* Ag5(PO4)Te (P4/nmm): r²SCAN cell volume 360.6 Å³, number of atoms in the cell 22
* La2Sc2In2O (I4/mmm): SevenNet-l3i5 (machine-learned potential) cell volume V 348.0 Å³, number of formula units Z 2, volume per atom 24.86 Å³
* YNbO2Se2 (P-4m2, #115): GGA-PBE unit cell volume 115.5 Å³, number of atoms in the cell 6, volume per atom 19.25 Å³
* Sr6S5Se (C2/m, #12): HSE cell volume 672.7 Å³, number of formula units Z 2